DFT results

Crystal, Space group, Case, Functional, Longest distance from Y to its first shell of neighbours [Å], Strain normal to the (001) plane [%]
monoclinic La2YScO6, P2_1/c, +1.6% biaxial strain in the (001) plane, hybrid DFT (HSE06), 2.274, -1.470